Cs₂TlAs in #38 by SevenNet-0 (machine-learned potential) (remark: doubtful: it relaxed to a cell whose proportions differ from the given one's by over 8%) => shear modulus (Hill average) 5.74 GPa, Young's modulus (Hill average) 14.56 GPa, Poisson's ratio (Hill average) 0.268, longitudinal speed of sound in a polycrystal 1.903 km/s, transverse speed of sound in a polycrystal 1.071 km/s, elastic Debye temperature 99.56 K
MgY₂Ni in #123 by PET-OMat-S (machine-learned potential) => shear modulus (Hill average) 24.73 GPa, Young's modulus (Hill average) 63.67 GPa, elastic constant C11 107.1 GPa, elastic constant C12 38.49 GPa, elastic constant C13 42.12 GPa, elastic constant C33 43.97 GPa